1. HfV4Mo in Cmmm: PET-OMat-S (machine-learned potential) unit cell volume 182.9 Å³, number of atoms in the cell 12
2. Zn2SSe in P3m1: r2SCAN+D3(BJ) cell volume (8 atoms) 166.3 Å³
3. WTa2V3C3 in P3m1: DFT (LDA) volume of the unit cell (Z = 1) 105.1 Å³
4. Cs2NaSbSe4 in I-42m: MACE-MPA-0+D3(BJ) (machine-learned potential) unit cell volume (Z = 2) 547.6 Å³
5. zinc-blende CdSe in F-43m: PET-OMAD-S (machine-learned potential) unit-cell volume 225.2 Å³, number of atoms in the cell 8, volume per atom 28.15 Å³
6. Ru3Rh2Al5 in P4/mmm: SevenNet-0 (machine-learned potential) volume of the conventional unit cell (10 atoms) 135.9 Å³, volume per atom 13.59 Å³
7. HfNiCuAl in F-43m: DFT (r2SCAN) unit cell volume 226.7 Å³, number of atoms in the cell 16, volume per atom 14.17 Å³
8. TaW2MoP4 in P-6m2: DFT-PBEsol volume of the unit cell 116.1 Å³, number of formula units Z 1, volume per atom 14.51 Å³